crystal & symmetry & theory & result \\
\hline
Nd$_{2}$Ni$_{2}$Cd & P4/mbm, #127 & r2SCAN & conventional cell volume (Z = 2) 213.6 Å³ \\
Sn$_{2}$SiGe & Imm2, #44 & HSE12 & conventional cell volume 442.4 Å³; number of atoms in the cell 16; volume per atom 27.65 Å³ \\
Cs4Cu3AgO4 & Fmm2 & r2SCAN & conventional cell volume (Z = 4) 1206 Å³ \\
Ti$_{2}$NiAl & I4/mmm, #139 & r2SCAN & conventional cell volume (Z = 4) 232.1 Å³ \\